Cu<sub>4</sub>NaS<sub>4</sub> (P-3m1)
functional: r²SCAN
interband ε2 (0.5 eV): 11
interband ε2 (0.75 eV): 2.0
interband ε2 (1 eV): 1.8
interband ε2 (1.25 eV): 1.1
interband ε2 (1.5 eV): 1.9
interband ε2 (2 eV): 0.56